r2SCAN+rVV10 predicts that Ru2Te3Se (Pm) has a permittivity at 633 nm (ε1) of 7.8 and a permittivity at 633 nm (ε2) of 19. r2SCAN predicts that Mg3IrCu2 (P-3m1) has a permittivity at 633 nm (ε1) of -13 and a permittivity at 633 nm (ε2) of 14. r2SCAN gives Ti4CN2 (Cmcm) a permittivity at 633 nm (ε1) of -2.8 and a permittivity at 633 nm (ε2) of 19. r2SCAN predicts that Ti2Ni3Rh3 (Pmmm) has a permittivity at 633 nm (ε1) of 11 and a permittivity at 633 nm (ε2) of 52. r2SCAN predicts that TaVB3 (Cmcm) has a permittivity at 633 nm (ε1) of -3.2 and a permittivity at 633 nm (ε2) of 22. r2SCAN predicts that Ti2NiRh5 (Pbam) has a permittivity at 633 nm (ε1) of 1.8 and a permittivity at 633 nm (ε2) of 45. r2SCAN predicts that Pd4Cu3Te (Fmmm) has a permittivity at 633 nm (ε1) of -7.5 and a permittivity at 633 nm (ε2) of 21. r2SCAN predicts that CaRhPdIn (F-43m) has a permittivity at 633 nm (ε1) of -3.6 and a permittivity at 633 nm (ε2) of 14. r2SCAN gives Zr5Si2As2 (Cmce) a permittivity at 633 nm (ε1) of 1.2 and a permittivity at 633 nm (ε2) of 14. r2SCAN gives Nb3V2Rh (Cmmm) a permittivity at 633 nm (ε1) of -7.1 and a permittivity at 633 nm (ε2) of 28. r2SCAN gives rock-salt ThN (Fm-3m) a permittivity at 633 nm (ε1) of -6.4 and a permittivity at 633 nm (ε2) of 4.9. r2SCAN gives Y5MgAl4 (P4/mmm) a permittivity at 633 nm (ε1) of -3.2 and a permittivity at 633 nm (ε2) of 28. r2SCAN gives ScRh5Al4 (P4/mmm) a permittivity at 633 nm (ε1) of 1.3 and a permittivity at 633 nm (ε2) of 16. r2SCAN predicts that LaCuGa (P6_3/mmc) has a permittivity at 633 nm (ε1) of -4.4 and a permittivity at 633 nm (ε2) of 8.4. r2SCAN predicts that Sr2Mg2Ag15 (R-3m) has a permittivity at 633 nm (ε1) of -17 and a permittivity at 633 nm (ε2) of 4.4. r2SCAN predicts that Li3Pt2Ge2 (R-3m) has a permittivity at 633 nm (ε1) of -6.5 and a permittivity at 633 nm (ε2) of 13. r2SCAN predicts that BaPdGa (C2/m) has a permittivity at 633 nm (ε1) of -9.2 and a permittivity at 633 nm (ε2) of 12. r2SCAN gives Sc6Rh5Al (Immm) a permittivity at 633 nm (ε1) of -3.6 and a permittivity at 633 nm (ε2) of 8.7. r2SCAN predicts that CaHfZn (P4/nmm) has a permittivity at 633 nm (ε1) of -5.6 and a permittivity at 633 nm (ε2) of 13. r2SCAN gives La2Au4Ga3Sb (P-4m2) a permittivity at 633 nm (ε1) of -2.7 and a permittivity at 633 nm (ε2) of 18. r2SCAN gives LaSc2Zn9 (R-3m) a permittivity at 633 nm (ε1) of -4.9 and a permittivity at 633 nm (ε2) of 18. r2SCAN gives Sc4CoIn3 (P4/mmm) a permittivity at 633 nm (ε1) of 4.8 and a permittivity at 633 nm (ε2) of 17. r2SCAN gives LiY4S5 (I4/m) a permittivity at 633 nm (ε1) of -3.4 and a permittivity at 633 nm (ε2) of 1.8. r2SCAN gives Na3CmF8 (I4/mmm) a permittivity at 633 nm (ε1) of 2.5 and a permittivity at 633 nm (ε2) of 0.71.